DFT results

When K2CoI4 (P21/m) is calculated with r2SCAN+U+rVV10, the effective electron mass in the c direction is 6.6 mₑ.

We ran r2SCAN on monoclinic Cu<sub>2</sub>BS<sub>3</sub> (Cc, monoclinic) (at 600 kelvin) (remark: metallic, and in good metals electrons carry most of the heat; the lattice part leaves out scattering by electrons, so may be too high) and found that its lattice component of thermal conductivity (κ<sub>l</sub>) is 4.3 W/(m K), its κ<sub>lat</sub> without phonon-isotope scattering is 4.4 W/(m K), its lattice thermal conductivity of a polycrystal with 100 nm grains is 2.6 W/(m K), its thermal diffusivity of the lattice is 1.7 mm²/s, its C<sub>V</sub>/V is 2.59 MJ/(m³ K) and its heat-capacity-weighted anharmonic linewidth (% of frequency) is 4.0.

We ran HISS on Cu2SnSiS4 (I-42m) (on the lattice of Cu2CoSiS4) (remark: doubtful) and found that its calculated minimum direct energy gap is 1.269 eV.

We ran r2SCAN+U on uranium molybdenum oxide (UMoO5) (Pcca) and found that its d<sub>NN</sub>(Mo–O) is 1.69 Å and its d<sub>NN</sub>(U–O) is 2.07 Å.

We ran r2SCAN on orthorhombic Zr<sub>5</sub>Co<sub>2</sub>Bi<sub>2</sub> (Cmce, orthorhombic) and found that its N_4d(E<sub>F</sub>) of Zr in states/(eV·Zr atom) is 0.80, its N_3d(E<sub>F</sub>) of Co in states/(eV·Co atom) is 0.51, its N_6s(E<sub>F</sub>) of Bi in states/(eV·Bi atom) is 0.017 and its N_6p(E<sub>F</sub>) of Bi in states/(eV·Bi atom) is 0.30.

We ran PET-MAD-S 1.6 (machine-learned potential) on LuRhPtAu (Pmmm) and found that its frequency of the lowest Γ-point optical mode (negative values denote imaginary frequencies) is 105.8 cm^-1.

We ran r2SCAN on rhombohedral Sr<sub>6</sub>Rh<sub>5</sub>O<sub>15</sub> (R32, rhombohedral) and found that its average Sr Bader charge is 1.64 e, its average Rh Bader charge is 1.39 e and its average O Bader charge is -1.12 e.

When hexagonal ordered Mg<sub>0.5</sub>Zn<sub>0.5</sub>O (P6<sub>3</sub>mc, hexagonal) (under 9 GPa) is calculated with r2SCAN, the a-axis length is 3.178 Å, the lattice parameter c is 10.22 Å, the ρ is 4.519 g/cm3, the mean nearest-neighbour distance is 1.932 Å, the min. O–1NN distance is 1.925 Å and the largest O–ligand distance in the first coordination shell is 1.949 Å.

When triclinic Hg<sub>2</sub>RhF<sub>8</sub> (P-1, triclinic) is calculated with r2SCAN, the n-type DOS effective mass is 9.8 mₑ, the N<sub>C</sub> (300 K) is 7.7e+20 cm^-3, the energy of the next same-spin conduction band above the lowest conduction band is 1.28 eV, the opposite-spin CB edge relative to the overall CB minimum is 1.35 eV, the effective mass of holes is 47 mₑ and the density-of-states mass m<sub>d</sub>* for holes is 20 mₑ.

We ran r2SCAN+U shifted to the HSE06 gap on triclinic MgV<sub>4</sub>O<sub>10</sub> (P-1, triclinic) and found that its lowest photon energy with direct absorption coefficient α<sub>dir</sub> ≥ 1 μm⁻¹ is 3.25 eV, its calculated blueshift of the absorption onset from the bandgap is 0.02 eV, its lowest photon energy with direct absorption coefficient α<sub>dir</sub> ≥ 10 μm⁻¹ is 3.38 eV, its absorption coefficient at 589 nm from direct transitions is 0.00 per μm and its photovoltaic efficiency limit of a 0.5 μm film from direct optical transitions is 2.5 %.

We ran r2SCAN+rVV10 on a-Al<sub>21.9</sub>La<sub>18.7</sub>O<sub>56.4</sub>N<sub>3</sub> (remark: a learned potential made the glass; this method failed its lab check; its conductivities tend to be low) and found that its Allen–Feldman κ at 100 K is 0.382 W/(m K), its Allen–Feldman κ at 150 K is 0.532 W/(m K), its Allen–Feldman κ at 200 K is 0.637 W/(m K), its Allen–Feldman κ at 250 K is 0.712 W/(m K), its Allen–Feldman κ at 400 K is 0.831 W/(m K) and its Allen–Feldman κ at 500 K is 0.868 W/(m K).

We ran r2SCAN on tetragonal zircon BVO (I4<sub>1</sub>/amd, tetragonal) and found that its average electron effective mass is 1.40 mₑ.

When Ag2MnAlTe4 (I-4) is calculated with r2SCAN+rVV10, the mean force-constant self-term for Ag is 59 N/m, the mean force-constant self-term for Mn is 101 N/m, the mean force-constant self-term for Al is 124 N/m and the mean force-constant self-term for Te is 107 N/m.

We ran r2SCAN+rVV10 on hexagonal ordered W<sub>0.25</sub>Mo<sub>0.75</sub>Se<sub>2</sub> (P-6m2, hexagonal) (at 600 kelvin) and found that its median group speed of heat-carrying modes in the direction of best heat conduction is 2.4 km s⁻¹ and its median lifetime of phonons carrying heat along the best-conducting direction is 17 ps.

We ran BEEF-vdW on trigonal HfZrTiSe<sub>6</sub> (P312, trigonal) (under 0.5 GPa) (remark: doubtful: the gap is so narrow that the bands may be crossed or inverted) and found that its calculated minimum direct energy gap is 0.625 eV.

When Sc4Ni2CuGa (R-3m) is calculated with r2SCAN, the V/N is 17 Å^3/atom.

We ran PBEsol on HfAgSiAs (P4/nmm) (on the lattice of HfCuSiAs) and found that its mean density of states in a window of roughly ±0.2 eV centred on E<sub>F</sub> is 0.217 states/eV per atom.

We ran r2SCAN+rVV10 on amorphous Ge47S53 (remark: a learned potential made the glass; its conductivities tend to be high) and found that its Cahill-Pohl minimum thermal conductivity at 300 K is 0.46 W/(m K), its Cahill-Pohl minimum thermal conductivity at high temperature is 0.48 W/(m K), its longitudinal sound velocity v<sub>l</sub> is 3.34 km s⁻¹ and its shear wave speed is 1.92 km s⁻¹.

When tetragonal PrZn<sub>11</sub> (I4<sub>1</sub>/amd, tetragonal) is calculated with r2SCAN, the bulk modulus K is 94 GPa.

We ran r2SCAN on LaF3 (P63/m) and found that its total magnetic moment per atom is 0.0 Bohr magnetons per atom.

We ran r2SCAN+U on orthorhombic MnSbO<sub>2</sub>(PO<sub>4</sub>) (Pbcn, orthorhombic) and found that its electric field gradient V<sub>zz</sub> at Mn is -5.12 ×10²¹ V/m², its manganese electric field gradient (EFG) asymmetry parameter is 0.28, its magnitude of C<sub>Q</sub>(Mn) is 40.9 MHz, its Mn NQR frequency ν<sub>NQR</sub> (highest line) is 12.1 MHz, its electric field gradient V<sub>zz</sub> at Sb is -10.6 ×10²¹ V/m² and its antimony electric field gradient (EFG) asymmetry parameter is 0.86.

When triclinic C<sub>14</sub>H<sub>18</sub>BrClN<sub>2</sub> (P-1, triclinic) is calculated with r2SCAN+rVV10, the stiffness coefficient c<sub>24</sub> is -0.9 GPa, the stiffness coefficient c<sub>25</sub> is -1.2 GPa, the stiffness coefficient c<sub>26</sub> is 2.0 GPa, the stiffness coefficient c<sub>34</sub> is -0.2 GPa, the stiffness coefficient c<sub>35</sub> is 1.6 GPa and the stiffness coefficient c<sub>36</sub> is 2.0 GPa.

When tetragonal AgCu<sub>2</sub>TaS<sub>4</sub> (P-42m, tetragonal) is calculated with r2SCAN, the E<sub>hull</sub> is 0.0 meV per atom, the cohesive energy per atom is 4.49 eV atom⁻¹, the ρ is 4.93 g/cm3 and the formation energy E<sub>f</sub> calculated with spin–orbit coupling (SOC) is -0.681 eV atom⁻¹.

We ran PBEsol on WCo3Si4 (R3) and found that its calculated band gap E<sub>g</sub> is 0.0 eV.